Sr12GeAs3N4 in Pm by r²SCAN (remark: the magnetic order is undecided) → total magnetic moment per atom 0.03 μB/atom
Al4Ge3Ni3 in No. 229 by r²SCAN → total magnetic moment per atom 0.00 μB/atom
Rb2La6SnGeTe6 in Fm-3m by r2SCAN+rVV10 → total magnetic moment per atom 0.00 μB/atom
ZnI2 (zinc iodide) in No. 1 by r²SCAN → total magnetic moment per atom 0.00 μB/atom
F6HgSn in No. 148 by r2SCAN+rVV10 → total magnetic moment per atom 0.00 μB/atom
Ba7O12Ru2 in No. 18 by r²SCAN → total magnetic moment per atom 0.00 μB/atom
Al2CoTa(110) slab in No. 123, 8.0 Å film by r²SCAN → total magnetic moment per atom 0.20 μB/atom
F4MnZn in No. 9 by r2SCAN+U → total magnetic moment per atom 0.00 μB/atom
NbO4V(001) slab in No. 12, 6.2 Å film by GAM → total magnetic moment per atom 0.33 μB/atom
AlCaF6 in No. 225 by r²SCAN → total magnetic moment per atom 0.12 μB/atom
ordered PtAs0.5P1.5 in No. 6 by r2SCAN+rVV10 → total magnetic moment per atom 0.00 μB/atom
EuOBr (europium oxybromide) in No. 129 by r2SCAN+D3(BJ) → total magnetic moment per atom 2.00 μB/atom
CoFe7(11-20) slab in No. 187, 3.6 Å film by PBEsol (remark: doubtful: the cells may differ in a second way, such as a distortion that only some of them made, so their differences needn't come from the stated change) → total magnetic moment per atom 2.65 μB/atom
Ti2FeIr2PdAl2 in P-4m2, +2% biaxial strain in the (001) plane, other dimensions held by MN15-L (remark: doubtful) → total magnetic moment per atom 0.15 μB/atom
Na2Ni4CuSn3 in I4/mmm by r2SCAN+rVV10 → total magnetic moment per atom 0.00 μB/atom
Co6GaLu4Ni in No. 166 by r²SCAN (remark: the magnetic order is undecided) → total magnetic moment per atom 0.00 μB/atom
CeRu2Si2 in No. 139 by PBEsol (remark: in its own antiferromagnetic order) → total magnetic moment per atom 0.00 μB/atom
FePt14Rh in No. 38 by r²SCAN → total magnetic moment per atom 0.59 μB/atom
BHMg2O4 in No. 40 by r2SCAN+rVV10 → total magnetic moment per atom 0.00 μB/atom
BaRh5V3 in No. 63 by r²SCAN → total magnetic moment per atom 0.00 μB/atom
NiSe2V in No. 14 by r2SCAN+rVV10 → total magnetic moment per atom 0.00 μB/atom
Na4GaAl2Si3O12I in Cc by r²SCAN → total magnetic moment per atom 0.00 μB/atom
CuC10N2H8Cl4 in No. 2 by r2SCAN+rVV10 → total magnetic moment per atom 0.00 μB/atom
FeNiTi2 in No. 225 by r²SCAN → total magnetic moment per atom 0.27 μB/atom
Rb2Pa2PuSe6 in C2/m by r2SCAN+rVV10 → total magnetic moment per atom 0.73 μB/atom
B2C5LiN in No. 38 by r²SCAN → total magnetic moment per atom 0.00 μB/atom
B27 iron monoboride by HSEsol → total magnetic moment per atom 1.39 μB/atom [measured: saturation moment per atom 0.56 μB (extrapolated to 0 K)]
ScNbMnFe in P42/mmc, +4.5% biaxial strain in the (001) plane, other dimensions held by LDA (VWN) → total magnetic moment per atom 0.13 μB/atom
CuLiSe4Y2 in No. 31 by r²SCAN → total magnetic moment per atom 0.00 μB/atom
AuCu4Y in No. 216 by r²SCAN → total magnetic moment per atom 0.00 μB/atom
Au2Hf in No. 139 by PBEsol → total magnetic moment per atom 0.00 μB/atom
Zr2RhIn in P4/mmm by r²SCAN → total magnetic moment per atom 0.00 μB/atom